Calculated properties

| compound | symmetry | system | theory | remark | result |
|---|---|---|---|---|---|
| Ac$_2$AgUS$_6$ | R3, rhombohedral | - | r2SCAN+rVV10 shifted to the HSE06 gap | - | long-wavelength refractive index 2.58; high-frequency dielectric constant 6.64; index of refraction at 589 nm 2.82; long-wavelength refractive-index anisotropy 0.074; birefringence (λ = 589 nm) 0.089; direct-transition absorption onset at α = 1 × 10⁴ cm⁻¹ 2.55 eV |
| WZ InP | - | conduction electrons | r2SCAN+SOC | - | peak thermoelectric power factor per relaxation time at 300 K for a thermopower magnitude of 100 μV/K or more 1.2 ×10¹⁰ W/(m K² s); peak thermoelectric power factor per relaxation time at 600 K for a thermopower magnitude of 100 μV/K or more 3.3 ×10¹⁰ W/(m K² s) |
| Li$_4$Mg$_2$HgGa | P$\bar{4}$m2, tetragonal | - | r²SCAN | - | imaginary part of the interband dielectric function at 3 eV 13; imaginary part of the interband dielectric function at 5 eV 2.7 |
| CuCrHfS4 | P2/m | - | r²SCAN | - | average Bader volume of Cu 13.0 Å³; average Bader volume of Cr 9.7 Å³; average Bader volume of Hf 11.9 Å³; average Bader volume of S 24.2 Å³ |
| SbTi–a-Al$_2$O$_3$ interface | - | - | r2SCAN with HSE06 band edges | a learned potential made the glass; doubtful | φ$_{Bp}$ 4.16 eV |
| NbAu$_3$Zn$_2$ | P4/mmm, tetragonal | - | r²SCAN | metallic, and in good metals electrons carry most of the heat | B/G ratio 4.04; longitudinal sound velocity 3.81 km/s; shear sound velocity 1.64 km/s; average sound velocity 1.86 km/s; Debye temperature (Θ$_D$) 218 K; minimum phonon thermal conductivity 0.62 W/mK |
| double perovskite La$_2$MgPtO$_6$ | - | - | r²SCAN | - | root-mean-square displacement of La along one axis at 298 K 0.073 angstrom; root-mean-square displacement of Mg along one axis at 298 K 0.070 angstrom; root-mean-square displacement of Pt along one axis at 298 K 0.052 angstrom; root-mean-square displacement of O along one axis at 298 K 0.084 angstrom |
| CoAg$_5$ | Cmmm, orthorhombic | - | vdW-DF2 | not the ground state | total magnetic moment per atom 0.29 μ_B/atom |
| UCr$_2$Si$_2$ | I4/mmm, tetragonal | - | r²SCAN | - | mass density 7.78 g/cm³ |
| K$_2$FeNp$_3$O$_{12}$ | C2/m, monoclinic | - | r2SCAN shifted to the HSE06 gap | - | long-wavelength refractive index 2.06; high-frequency dielectric constant 4.23; index of refraction at 589 nm 2.14; long-wavelength refractive-index anisotropy 0.040; birefringence (λ = 589 nm) 0.032; direct-transition absorption onset at α = 1 × 10⁴ cm⁻¹ 2.74 eV |
| Zr$_3$Co$_3$GaGe$_2$ | P$\bar{6}$2m, hexagonal | - | r²SCAN | - | mean atomic volume 15.8 A^3/atom |
| CaMn$_2$Bi$_2$ | P2$_1$/m, monoclinic | - | r²SCAN | - | energy offset ΔE to the next same-spin valence band 0.03 eV |
| Rb$_2$HgTe$_2$ | Ibam, orthorhombic | - | r2SCAN+rVV10 | - | mean atomic volume 40.9 A^3/atom |
| MgIr$_2$B$_2$ | Fddd, orthorhombic | - | r²SCAN | - | avg. Bader charge (Mg) 1.67 e; avg. Bader charge (Ir) -1.06 e; avg. Bader charge (B) 0.23 e |
| Rh$_2$P(110) on an AlGaN$_2$(100) [wurtzite (11-20)] substrate | - | - | r2SCAN+rVV10 | - | shortest nearest-neighbor distance across the interface 2.11 angstrom; interfacial dipole 0.35 eV |
| AgCr(SO$_4$)$_2$ | C2/m, monoclinic | - | r2SCAN+U and HSE06 | - | high-frequency dielectric constant 3.00; ionic dielectric constant ε$_{ion}$ 4.80; n 1.73; n$_{max}$ − n$_{min}$ 0.054; sub-gap reflectivity R 0.072; electronic dipole polarizability 14.3 Å³ per formula unit |